DFT results

At the r²SCAN level, Na2CeMnSe4 (P2/m) shows a b-axis hole mass mh,b of 0.71 m_e and a [101] hole mass of 1.1 m_e.

At the r²SCAN level, Ti2MnFe3 (P63/mmc) shows a smallest iron–iron separation d_min of 2.37 Å, a dNN(Mn–Fe) of 2.46 Å and a dNN(Ti–Mn) of 2.83 Å.

At the r²SCAN level, YZrZn (Cmcm) shows a V/N of 22.7 A^3/atom.

According to r²SCAN, La2Ni2In (P4/mbm) has a ħω_p (intraband, unscreened) of 3.61 eV, a smallest principal Drude plasma energy ħω_p of 3.34 eV, a lowest volume plasmon energy Ep of 12.28 eV, a localized surface plasmon resonance quality factor −ε1/ε2 at 633 nm of 0.14, a total solar absorptance of an opaque surface of 39 % and a fraction of daylight transmitted by a 10-nm-thick film of 24 %.

At the r²SCAN+rVV10 level, La2Yb2Te5 (I4/mmm) (remark: the magnetic order is undecided) shows a net magnetic moment μ of 0.12 μB/atom.

At the r²SCAN level, Mg6PdIn2 (P-62m) shows a mean Bader charge on magnesium atoms of 1.43 e, a mean Bader charge on palladium atoms of -3.76 e and a mean Bader charge on indium atoms of -2.40 e.

According to r²SCAN, the (10-10) surface of AlB2-type HfB2 (P6/mmm) (ending in half a plane of Hf over B) has a surface energy of 3.95 J m⁻².

At the r²SCAN level, Ca4Au3As (I4/mmm) shows an ε″ (interband, 3 eV) of 5.5 and an ε″ (interband, 5 eV) of 5.4.

At the r²SCAN level, Na3NpZr2S6 (C2/m) shows a Vzz at the Zr nucleus of -1.60 ×10²¹ V/m², a Zr-site field-gradient asymmetry parameter of 0.01, a magnitude of e²qQ/h at the Zr site of 6.81 MHz and a highest NQR transition frequency for Zr of 2.04 MHz.

According to r²SCAN + spin-orbit coupling, Sr2Ca2Bi2O (I4/mmm) (remark: The undoped crystal's own electrons and holes change the coefficient by 10 μV/K or more up to 10¹⁸ per cm³ at 900 K, and the second set's often at heavier doping and lower temperature too. Those values hang on the gap, and on giving electrons and holes the same relaxation time. r2SCAN usually makes a gap too narrow. HSE06 gives these bands a gap of 0.75 eV) has an intrinsic Seebeck coefficient along the a axis at 300 K of -74 μV K⁻¹, an intrinsic Seebeck coefficient along the a axis at 600 K of -45 μV K⁻¹, an intrinsic Seebeck coefficient along the a axis at 900 K of -33 μV K⁻¹, a c-axis Seebeck coefficient αc (undoped, T = 300 K) of -358 μV K⁻¹, a c-axis Seebeck coefficient αc (undoped, T = 600 K) of -58 μV K⁻¹ and a c-axis Seebeck coefficient αc (undoped, T = 900 K) of 28 μV K⁻¹.

According to r²SCAN, Ti2Hf2CN3 (Imm2) has an electron-phonon resistivity at 300 K of 21.3 μΩ·cm.

At the r²SCAN level, Co3Ni8 (C2/m) shows a saturation magnetization of 1.14 T and a spin polarisation at the Fermi level of -69 %.

At the r²SCAN+rVV10 level, Sr3Bi2 (R-3c) shows a magnitude of e²qQ/h at the Bi site of 29.0 MHz and a highest NQR transition frequency for Bi of 4.84 MHz.

According to r²SCAN, SrCu3P2 (C2/m) has a Drude plasma frequency of 2.81 eV, an rms electron group velocity at EF of 4.81 ×10⁵ m/s, an electrical resistivity times electron MFP of 32.2 ×10⁻¹⁶ Ω m², a lowest plasma frequency ωp of 1.70 eV, a ħω_p (max) of 3.40 eV and an electrical resistivity times electron mean free path (ρ·λ) for transport along the best axis of 21.9 ×10⁻¹⁶ Ω m².

According to rev-vdW-DF2, a Cd4SnS5(100) slab (I4/mmm) (thickness t = 7.7 Å) has a calculated Eg^dir of 0.564 eV.

According to r²SCAN+U, Ni2GaO4 (Fd-3m) has a Drude plasma frequency of 1.89 eV, an rms electron group velocity at EF of 1.88 ×10⁵ m/s, an electrical resistivity times electron MFP of 27.8 ×10⁻¹⁶ Ω m² and a spin polarization of the current of 100 %.

According to r²SCAN, the Hg(Zn) defect in Zr4Zn2In5 (P2/m) (16.7% Hg substitution) has a unit cell dimension a of 7.506 Å, a cell length b of 3.207 Å, a lattice parameter c of 9.653 Å, an avg. dopant–NN distance (11 neighbors) of 2.972 Å and a ΔV_atom/V_atom of 0.977 %.

According to r²SCAN, Ca3SiO4Br2 (P-1) has a shear modulus of elasticity of 18.2 GPa, an E of 49.1 GPa, a Poisson ratio of 0.35, a density ρ of 3.45 g/cm3, a bulk modulus B of 52.8 GPa and an AU of 1.8.

At the r²SCAN+U level, V6O7F5 (P1) shows a heat of formation of -2.76 eV per atom.

According to r²SCAN, LaAm2N3 (C2/m) has a density of states at the Fermi energy including spin-orbit interaction of 0.80 per eV per atom.

At the r²SCAN level, La32Sb31 (Pm-3m) (no spin) shows a heat of formation of -1.50 eV per atom.

At the r²SCAN level, NaLi2TcO4 (I-42m) shows a separation of the two highest valence bands in the VBM spin channel of 0.00 eV.

At the r²SCAN level, Ag2In3Sn4 (C2/m) shows a density of states at the Fermi energy including spin-orbit interaction of 0.44 per eV per atom.

At the r²SCAN level, ZnIn3Sn (P21/c) shows a mean Bader charge on zinc atoms of -0.13 e, a mean Bader charge on indium atoms of 0.11 e and a mean Bader charge on tin atoms of -0.18 e.